DFT results

## TaTiNb2Cu4 intermetallic (No. 99)
PBEsol results
conventional cell volume (Z = 1): 116.6 Å³
volume per atom: 14.57 Å³